CoB [Pnma], at 300 K by r2SCAN -> median group velocity of heat-carrying phonons along the direction of highest thermal conductivity 3.2 km/s, median heat-carrier lifetime in the most thermally conductive direction 12 ps